GaSc2N3 (I4/mmm); DFT (PBE); electron effective mass m* 0.25 m0
WVN (R3m); DFT (PBEsol); wavenumber of the lowest-lying optical phonon at the Brillouin zone centre (negative if imaginary) 139.7 1/cm; phonon-induced electrical resistivity parallel to the basal plane at 300 K 26.61 micro-ohm cm; ρc (phonon-limited, 300 K) 27.58 micro-ohm cm; electron-phonon mass enhancement parameter λ 0.550; electron MFP at 300 K 3.643 nm
β-CuSCN (P6_3mc); HSE06, on the structure from r2SCAN, of the electrons alone, at long wavelengths; optical birefringence from the HSE06 hybrid functional 0.468; n (HSE06) 2.004
NiYSi (P6_3/mmc); DFT (r2SCAN); hyperbolic bandwidth 0.00 eV; chroma 22; lightness in CIE L*a*b* colour space 82; a* (+ red, − green) -4; CIE b* 21; smallest principal plasma frequency ħω_p 3.16 eV
alpha-Ta2C (P-3m1); AM05; density of states within about 0.2 eV of the Fermi energy 0.232 states/eV per atom; average Fermi velocity 4.409 10⁵ m/s
SrCsBr3 (Pnma); HSE06@PBE; theoretical bandgap energy 5.8 eV
B1 SrSe, -0.8% axial strain in the [110] direction; revPBE (remark: doubtful); electron effective mass m* 0.41 m0
VFeK2S4 (P4_222); hybrid DFT (HSE06); theoretical bandgap energy 1.8 eV
OsThI (P6_3/mmc); r2SCAN+rVV10; theoretical bandgap energy 0.0 eV
AlSiP4 (P2_1/c); DFT (r2SCAN); net magnetization 0.0 μB/atom
Ti2CuIn (I4/mmm); DFT (PBEsol); density of states within about 0.2 eV of the Fermi energy 1.239 states/eV per atom; average Fermi velocity 3.401 10⁵ m/s; ħω_p (directional average) 5.263 eV; Drude plasma frequency for light polarized in the basal plane 5.749 eV; ħω_p,c 4.121 eV; direction-averaged ρλ 6.750 10⁻¹⁶ Ω m²
MoVB4 (P2_1/m); DFT (r2SCAN); enthalpy of formation -0.6 eV atom⁻¹